Calculated properties

Sr2Ag2O3 (P-1) was studied in DFT-r2SCAN, where its volumetric mass density equals 5.62 g/cm^3, its decomposition energy (negative if stable) equals 184 meV atom⁻¹ and its E_coh equals 4.18 eV per atom. SeO2 (Ama2) was studied in DFT-PBEsol, where its volumetric mass density equals 4.136 g/cm^3, its mean NN distance equals 1.704 Å, its a-axis lattice constant equals 5.105 Å, its lattice parameter b equals 7.336 Å, its length of lattice vector c equals 4.759 Å and its mean distance d_avg of the 3 nearest atoms from the Se site equals 1.762 Å. As measured, SeO2 (selenolite, P42/mbc) has a density of 4.16 g/cm³ (calculated from X-ray cell). Y2RuB6 (Pbam) was studied in DFT-r2SCAN, where its volumetric mass density equals 5.92 g/cm^3, its decomposition energy (negative if stable) equals -45 meV atom⁻¹, its E_coh equals 6.47 eV per atom and its Fermi-level density of states equals 0.09 per eV per atom. Within DFT-r2SCAN, Y7In3C2 (Cmmm) is found to have a volumetric mass density of 5.65 g/cm^3.